First-principles data

Within DFT-r2SCAN, CdGaSbSe (R3m) (remark: without LO-TO splitting) is found to have a maximum zone-center phonon frequency (no LO-TO splitting) of 222 cm⁻¹. Within r2SCAN with spin–orbit coupling, electrons in CaHBr (P4/nmm) is found to have a max. power factor/τ (T = 300 K) of 6.8 ×10¹⁰ W/(m K² s), a max. power factor/τ (T = 600 K) of 26 ×10¹⁰ W/(m K² s) and a max. power factor/τ (T = 900 K) of 52 ×10¹⁰ W/(m K² s).